First-principles data

Within r2SCAN, rhombohedral TiVN2 [R-3m, no. 166] is found to have a magnetic moment of 0.00 μB/formula unit. Within HSE06+D3, InAlS3 [P21] is found to have a magnetic moment of 0.00 μB/formula unit. Within PBEsol, orthorhombic PbFe2HfO6 [Pmn21, no. 31] (remark: not the ground state) is found to have a magnetic moment of 6.79 μB/formula unit. tetragonal MgCoFe2B [P4/mmm, no. 123] was studied in r2SCAN+SOC (remark: another spin order may be lower), where its magnetic moment equals 5.82 μB/formula unit. triclinic Ba8Pt8Te8SO47 [P1, no. 1] was studied in r2SCANh, where its magnetic moment equals 0.00 μB/formula unit. orthorhombic KTiOSe [Pmm2, no. 25] was studied in HSE03 (remark: another spin order may be lower), where its magnetic moment equals 1.0 μB/formula unit. tetragonal Co3B (tricobalt boride) [I-42m, no. 121] was studied in SOGGA (remark: another spin order may be lower), where its magnetic moment equals 3.26 μB/formula unit. hexagonal Rh5Ge3 [P63/mcm, no. 193] was studied in r2SCAN, where its magnetic moment equals 0.00 μB/formula unit. Within PBE, Rh2GeS3 [P21] is found to have a magnetic moment of 0.00 μB/formula unit. Within HSE06, trigonal MnSe (manganese monoselenide) [P-3m1, no. 164] is found to have a magnetic moment of 0.00 μB/formula unit. orthorhombic perovskite ScVO3 was studied in GAM (remark: other calculations of this phase find no net moment), where its magnetic moment equals 2.0 μB/formula unit. Fe2AlB2 [Cmmm] was studied in PBE, where its magnetic moment equals 2.69 μB/formula unit. Mg3Sc2Al8Te8S10 [R-3m] was studied in HSE06+D3, where its magnetic moment equals 0.00 μB/formula unit. Within r2SCAN+U, tetragonal RbKMnF4 [I4mm, no. 107] is found to have a magnetic moment of 0.00 μB/formula unit. tetragonal Cs4AgI3 [P4/mmm, no. 123] was studied in r2SCAN+rVV10, where its magnetic moment equals 0.00 μB/formula unit. Ti8C3N4 [C2/m] was studied in r2SCAN, where its magnetic moment equals 0.00 μB/formula unit.